Simulation summary

| crystal | symmetry | method | result |
|---|---|---|---|
| BeAlSiO4(OH) | P21/c | BLYP | conventional cell volume (Z = 4) 328.0 Å³ |
| GaInNa$_{2}$Te$_{4}$ | No. 121 | PET-MAD-S 1.6 (machine-learned potential) | conventional cell volume 575.8 Å³; number of formula units Z 2; volume per atom 35.99 Å³ |
| Nb3Mo3CuAl | R3 | MACE-MPA-0 (machine-learned potential) | conventional cell volume (hexagonal axes, Z = 3) 385.7 Å³; volume per atom 16.07 Å³ |
| Al$_{4}$Zr | No. 74 | r2SCAN meta-GGA | conventional cell volume (Z = 4) 340.4 Å³; volume per atom 17.02 Å³ |
| V$_{4}$Ag$_{11}$KO$_{16}$ | No. 61 | r2SCAN+rVV10 | conventional cell volume 1777 Å³; number of formula units Z 4 |
| Ag4CuAuV2Te8 | I-4m2 | DFT-LDA | conventional cell volume 889.6 Å³; number of formula units Z 2 |
| tantalum(III) nitride (TaN) | No. 194 | PET-MAD-S 1.6 (machine-learned potential) | conventional cell volume (4 atoms) 42.98 Å³ |
| GaAlAsSb | Cm | PET-OMat-S (machine-learned potential) | conventional cell volume 428.0 Å³; number of formula units Z 4 |